First-principles data

Co2Fe0.75Hf0.25Al in Fm-3m, no. 225, statistically disordered mixed crystal / r2SCAN / average nearest-neighbor distance d(Co–Fe): 2.47 Å / average nearest-neighbor distance d(Co–Hf): 2.55 Å